DFT results

Formula  Symmetry  Functional  B_RPA [GPa]
YPtAuCd  F-43m  the RPA on the bulk modulus (on r²SCAN's orbitals)  121
GaInMgO₄  Imma, no. 74  the RPA on the bulk modulus (on r²SCAN's orbitals)  177.7